Calculated properties

Q: What does DFT-PBEsol give for HfSi3O8 (C2)?
A: The volume of the unit cell (Z = 2) is 424.9 Å³ and the volume per atom is 17.70 Å³.

Task: estimate the PBEsol+D3(BJ) result for the rubidium potassium gold oxide Rb2KAuO (P4/mmm, No. 123).
Answer: unit cell volume 145.2 Å³ and number of atoms in the cell 5